DFT results

tetragonal Nb₅MoSn₂ (P-4m2, tetragonal) / r²SCAN / shear modulus 57.8 GPa / Young's modulus 157 GPa / Poisson ratio 0.36 / density 9.08 g/cm³ / hydrostatic bulk modulus 180 GPa / universal anisotropy index 0.76
tetragonal Zn₂AlTe₄ (P-42m, tetragonal) / r2SCAN+rVV10 / shear modulus 7.1 GPa / Young's modulus 20.1 GPa / Poisson ratio 0.41 / density 5.34 g/cm³ / hydrostatic bulk modulus 37.7 GPa / universal anisotropy index 4.6
tetragonal La₄BiTe₇ (P-4m2, tetragonal) / r2SCAN+rVV10 / shear modulus 30 GPa / Young's modulus 77 GPa
AlHf4N2S (P-6m2) / r²SCAN / shear modulus 112 GPa / Young's modulus 277 GPa / Poisson ratio 0.24 / density 11.1 g/cm³ / hydrostatic bulk modulus 177 GPa / universal anisotropy index 0.16
rhombohedral BaTi₆O₁₂ (R-3, rhombohedral) / r²SCAN / shear modulus 76 GPa / Young's modulus 194 GPa
monoclinic Mn₆Fe₇ (C2/m, monoclinic) / r²SCAN / shear modulus 56 GPa / Young's modulus 143 GPa
tetragonal YSc₃Cu₄ (P4/mmm, tetragonal) / r²SCAN / shear modulus 38.3 GPa / Young's modulus 100 GPa / Poisson ratio 0.31 / density 5.54 g/cm³ / hydrostatic bulk modulus 89.2 GPa / universal anisotropy index 0.04
rhombohedral B₆C (R-3m, rhombohedral) / r²SCAN / shear modulus 170 GPa / Young's modulus 406 GPa / Poisson ratio 0.19 / density 2.36 g/cm³ / hydrostatic bulk modulus 217 GPa / universal anisotropy index 0.83